| Compound | Space group | System | Method | Result |
|---|---|---|---|---|
| Nb2NiSi2 | Immm | - | isotropic Eliashberg theory in r²SCAN | isotropic Eliashberg T_c (r2SCAN, SOC-corrected where applicable) 0.0 K |
| CoBe2 | P-62m | spin-orbit: if heavy | isotropic Eliashberg theory in r²SCAN | isotropic Eliashberg T_c (r2SCAN, SOC-corrected where applicable) 0.0 K |
| Y3Ni2Be2Si4 | Immm | spin-orbit: if heavy | isotropic Eliashberg theory in r²SCAN | isotropic Eliashberg T_c (r2SCAN, SOC-corrected where applicable) 0.0 K |
| Sc3Ru4Sn | Im-3m | spin-orbit: if heavy | Eliashberg theory (on r²SCAN's linear response, with PBEsol's spin-orbit correction) | isotropic Eliashberg T_c (r2SCAN, SOC-corrected where applicable) 0.0 K; r2SCAN superconducting critical temperature from the anisotropic Eliashberg equations with any spin–orbit coupling (SOC) correction applied 0.0 K; EPC constant λ (r2SCAN, SOC-corrected where applicable) 0.22; α²F-weighted log-average phonon energy from r2SCAN, including any correction for SOC 18.3 meV; r2SCAN electronic specific heat coefficient γ, including any spin-orbit correction 12.96 mJ/(mol K²); λ × mean-squared phonon energy from r2SCAN (SOC correction included, if any) 91 meV² |
| Y2AlGe2Si | Pnma | - | isotropic Eliashberg theory in r²SCAN | isotropic Eliashberg T_c (r2SCAN, SOC-corrected where applicable) 4.7 K |
| La2ThSc3Bi4Sb2 | C2/m | spin-orbit: if heavy | Eliashberg theory (on r²SCAN's linear response, with PBEsol's spin-orbit correction) | isotropic Eliashberg T_c (r2SCAN, SOC-corrected where applicable) 0.0 K; r2SCAN superconducting critical temperature from the anisotropic Eliashberg equations with any spin–orbit coupling (SOC) correction applied 0.0 K; EPC constant λ (r2SCAN, SOC-corrected where applicable) 0.15; α²F-weighted log-average phonon energy from r2SCAN, including any correction for SOC 12.9 meV; r2SCAN electronic specific heat coefficient γ, including any spin-orbit correction 9.32 mJ/(mol K²); λ × mean-squared phonon energy 36 meV² |